First-principles data

compound  space group  method  absorption of a small sphere in water (400 to 700 nm) [μm²/μm³]  absorption of a small sphere in water (700 to 1350 nm) [μm²/μm³]
Ag₂TeSe  Cm, #8  r²SCAN+rVV10  8.6  4.9